r²SCAN+rVV10 run on trigonal BaCa2Se3 [P-3m1] finished: distance to the convex hull = 37 meV atom⁻¹, cohesive energy (E_coh) = 4.78 eV per atom, ρ_calc = 4.34 g cm⁻³
r²SCAN+U run on orthorhombic Sr4FeNbO8 [Cmmm] finished: distance to the convex hull = 0.0 meV atom⁻¹, ρ_calc = 5.26 g cm⁻³
r²SCAN+rVV10 run on triclinic C26H20N6O12 [P-1] finished: distance to the convex hull = 422 meV atom⁻¹, cohesive energy (E_coh) = 5.03 eV per atom, ρ_calc = 1.65 g cm⁻³
r2SCAN meta-GGA run on Tl3NpF8 [Pm-3m] finished: distance to the convex hull = 45 meV atom⁻¹, cohesive energy (E_coh) = 4.27 eV per atom, ρ_calc = 7.35 g cm⁻³, SOC-corrected formation energy = -2.761 eV per atom
r2SCAN meta-GGA run on Ca6Al3Si8N18 [P1] finished: distance to the convex hull = 87 meV atom⁻¹, cohesive energy (E_coh) = 5.57 eV per atom, ρ_calc = 3.20 g cm⁻³
r2SCAN meta-GGA run on triclinic Cd2B2O5 [P-1] finished: distance to the convex hull = 0.0 meV atom⁻¹, cohesive energy (E_coh) = 5.25 eV per atom, ρ_calc = 5.14 g cm⁻³
r2SCAN meta-GGA run on monoclinic Cs3YF6 [P2_1/c] finished: distance to the convex hull = 7 meV atom⁻¹, cohesive energy (E_coh) = 4.71 eV per atom, ρ_calc = 4.19 g cm⁻³
r²SCAN+rVV10 run on triclinic C30H28Cu2N6O12 [P-1] finished: distance to the convex hull = 185 meV atom⁻¹, cohesive energy (E_coh) = 5.08 eV per atom, ρ_calc = 1.89 g cm⁻³
r2SCAN meta-GGA run on trigonal GdDyCu2O4 [P-3m1] (remark: 4f levels left out) finished: distance to the convex hull = 25 meV atom⁻¹, ρ_calc = 6.78 g cm⁻³, net magnetisation (Dy-4f moments not included) = 0.00 μB per formula unit
r²SCAN+rVV10 run on orthorhombic Cs2Pd3S4 [Fmmm] finished: distance to the convex hull = 0.0 meV atom⁻¹, cohesive energy (E_coh) = 3.92 eV per atom, ρ_calc = 5.08 g cm⁻³ [observed: Cs2Pd3S4 (C2/m): density 4.93 g/cm³ (pycnometry)]
r2SCAN meta-GGA run on monoclinic LiHgPd2F8 [C2/m] finished: distance to the convex hull = 60 meV atom⁻¹, cohesive energy (E_coh) = 3.17 eV per atom, ρ_calc = 5.93 g cm⁻³, SOC-corrected formation energy = -1.731 eV per atom
r²SCAN+rVV10 run on monoclinic C7H11N3O4 [P2_1] finished: distance to the convex hull = 355 meV atom⁻¹, cohesive energy (E_coh) = 4.47 eV per atom, ρ_calc = 1.49 g cm⁻³
r²SCAN+U+rVV10 run on tetragonal KLiMnI4 [I-4] finished: distance to the convex hull = 58 meV atom⁻¹, ρ_calc = 3.71 g cm⁻³, SOC-corrected formation energy = -1.164 eV per atom
r²SCAN+rVV10 run on monoclinic CsCaPSe4 [P2_1/m] finished: distance to the convex hull = 2 meV atom⁻¹, cohesive energy (E_coh) = 3.65 eV per atom, ρ_calc = 4.07 g cm⁻³
r²SCAN+rVV10 run on rhombohedral Tl2BaS2 [R-3m] finished: distance to the convex hull = 4 meV atom⁻¹, cohesive energy (E_coh) = 3.84 eV per atom, ρ_calc = 6.56 g cm⁻³, SOC-corrected formation energy = -1.181 eV per atom
r2SCAN meta-GGA run on tetragonal RbNdSi(CN2)4 [I-4] (remark: 4f levels left out) finished: distance to the convex hull = 20 meV atom⁻¹, ρ_calc = 2.86 g cm⁻³
r²SCAN+rVV10 run on monoclinic Na2LaAcSe4 [P2/m] finished: distance to the convex hull = 3 meV atom⁻¹, cohesive energy (E_coh) = 4.65 eV per atom, ρ_calc = 5.21 g cm⁻³, SOC-corrected formation energy = -2.002 eV per atom
r²SCAN+rVV10 run on monoclinic C14H12CdN6O2S2 [P2_1/c] finished: distance to the convex hull = 202 meV atom⁻¹, cohesive energy (E_coh) = 4.96 eV per atom, ρ_calc = 1.92 g cm⁻³
r²SCAN+rVV10 run on monoclinic Rb2ErPuTe4 [P2/m] (remark: 4f levels left out) finished: distance to the convex hull = 1 meV atom⁻¹, ρ_calc = 6.08 g cm⁻³, M_tot (excl. 4f) = 0.00 μB per formula unit
r2SCAN meta-GGA run on cubic Cs4SrPb3F12 [Im-3m] finished: distance to the convex hull = 16 meV atom⁻¹, cohesive energy (E_coh) = 4.11 eV per atom, ρ_calc = 5.45 g cm⁻³, SOC-corrected formation energy = -2.883 eV per atom
r²SCAN+rVV10 run on C21H44LiN3Si2 [P1] finished: distance to the convex hull = 118 meV atom⁻¹, cohesive energy (E_coh) = 4.29 eV per atom, ρ_calc = 1.12 g cm⁻³
r²SCAN+rVV10 run on CaSn2P2 [P63/mmc] finished: distance to the convex hull = 58 meV atom⁻¹, cohesive energy (E_coh) = 3.80 eV per atom, ρ_calc = 3.93 g cm⁻³, SOC-corrected formation energy = -0.549 eV per atom
r2SCAN meta-GGA run on rhombohedral La2MgPdO6 [R-3] finished: distance to the convex hull = 7 meV atom⁻¹, cohesive energy (E_coh) = 5.77 eV per atom, ρ_calc = 6.84 g cm⁻³
r²SCAN+U run on RbMgNpBr6 [P-31c] finished: distance to the convex hull = 33 meV atom⁻¹, ρ_calc = 3.99 g cm⁻³
r²SCAN+rVV10 run on monoclinic Rb3CrNp2S6 [C2/m] finished: distance to the convex hull = 57 meV atom⁻¹, cohesive energy (E_coh) = 4.52 eV per atom, ρ_calc = 5.13 g cm⁻³, SOC-corrected formation energy = -1.610 eV per atom
r²SCAN+rVV10 run on rhombohedral Rb2ScGaBr6 [R-3] finished: distance to the convex hull = 60 meV atom⁻¹, cohesive energy (E_coh) = 3.48 eV per atom, ρ_calc = 3.79 g cm⁻³
r2SCAN meta-GGA run on triclinic RuGe4P4 [P1] finished: distance to the convex hull = 34 meV atom⁻¹, cohesive energy (E_coh) = 4.19 eV per atom, ρ_calc = 5.24 g cm⁻³
r²SCAN+rVV10 run on trigonal LaCuSe2 [P3m1] finished: distance to the convex hull = 113 meV atom⁻¹, cohesive energy (E_coh) = 4.88 eV per atom, ρ_calc = 5.94 g cm⁻³ [observed: LaCuSe2 (monoclinic, P21/c): density 6.65 g/cm³ (X-ray)]
r2SCAN meta-GGA run on orthorhombic RbNa2GaO3 [Cmcm] finished: distance to the convex hull = 0.0 meV atom⁻¹, cohesive energy (E_coh) = 3.83 eV per atom, ρ_calc = 3.96 g cm⁻³
r2SCAN meta-GGA run on SmBiO3 [C2/m] (remark: 4f levels left out) finished: distance to the convex hull = 0.0 meV atom⁻¹, ρ_calc = 8.76 g cm⁻³, SOC-corrected formation energy = -2.435 eV per atom
r2SCAN meta-GGA run on monoclinic YbPu(PO4)2 [C2] finished: distance to the convex hull = 9 meV atom⁻¹, cohesive energy (E_coh) = 5.98 eV per atom, ρ_calc = 6.80 g cm⁻³, SOC-corrected formation energy = -3.084 eV per atom
r²SCAN+U run on orthorhombic KNiScF6 [Imma] finished: distance to the convex hull = 61 meV atom⁻¹, ρ_calc = 2.91 g cm⁻³